Formula & Space group & Theory & Result & measured \\
\hline
NaLi2BO3 & Imm2 & r2SCAN & density 2.44 g/cm³; cohesive energy 5.02 eV/atom & NaLi2BO3 (P21/c): density = 2.28 g/cm³ (single crystal, directly measured density) \\
trigonal NbSbSeS & P3m1, No. 156 & LDA & density 6.41 g/cm³; states at Fermi level 0.27 per eV per atom & - \\
orthorhombic Pr$_2$MgO$_4$ & Cmce, No. 64 & PBEsol & density 6.63 g/cm³ & - \\
cubic Re$_2$BeSi & Fm$\bar{3}$m, No. 225 & r2SCAN & density 13.92 g/cm³; cohesive energy 5.88 eV/atom; states at Fermi level 0.84 per eV per atom & - \\
SmPd4In3 & Im-3m & r2SCAN & density 10.15 g/cm³; energy above competing phases 116 meV/atom; states at Fermi level 0.51 per eV per atom & - \\
tetragonal cobalt(IV) oxide & I$\bar{4}$2d, No. 122 & r2SCAN+U & density 2.63 g/cm³ & - \\
Mg3ZnSe4 & P-43m & PBEsol & density 3.743 g/cm³; mean distance to the nearest neighbour 2.502 Å; lattice constant a 5.863 Å; mean distance from Zn to its 4 nearest neighbours 2.465 Å; mean distance from Mg to its 4 nearest neighbours 2.564 Å & - \\
Re2BeAlSi2 & P4mm & r2SCAN & density 10.07 g/cm³; cohesive energy 5.64 eV/atom; states at Fermi level 0.542 per eV per atom & - \\